First-principles data

* MgF$_2$ (110) covered by Zn$_2$SnO$_4$ (001) [spinel (100)]: r2SCAN+rVV10 minimum interfacial distance 2.04 Å
* Ir$_4$ScGe$_2$ (space group No. 136): r²SCAN ε$_2$^inter(0.5 eV) 30, ε$_2$^inter(0.75 eV) 28, ε$_2$^inter(1 eV) 22, ε$_2$^inter(1.25 eV) 31, ε$_2$^inter(1.5 eV) 30, ε$_2$^inter(2 eV) 28
* PtC4O2N2H10Cl2 (space group P-1): r2SCAN+rVV10 O NQCC (absolute value) 13.4 MHz, highest O NQR frequency 3.71 MHz, EFG V$_{zz}$ (Cl) 19.9 ×10²¹ V/m², η of the EFG at Cl 0.28, Cl NQCC (absolute value) 39.3 MHz, highest Cl NQR frequency 19.9 MHz
* ZrS$_2$ (space group No. 186), +1% biaxial strain in the (0001) plane: rev-vdW-DF2 electron effective mass 0.69 m_e
* monolayer arsenene on Sn(100): r2SCAN+rVV10 energy per unit area to separate the interface into unrelaxed slabs 0.397 J/m2, interfacial spacing 3.14 Å, contact work function 4.14 eV
* ZnTe (space group No. 59): r2SCAN+rVV10 calculated direct band gap 1.81 eV, calculated band gap in the presence of spin-orbit coupling 1.46 eV [expt.: ZnTe (cubic, F-43m): band gap = 2.2 eV (298 K); ZnTe (phase not stated): band gap = 2.26 eV (300 K, direct; zincblende and wurtzite not distinguished)]
* SnGeSe$_3$ (space group No. 162): r2SCAN+rVV10 ⟨ε$_2$^inter⟩ (800–2500 nm) 2.9
* InHfAg$_2$ (space group No. 225): r²SCAN DOS(E$_F$) (with SOC) 0.34 per eV per atom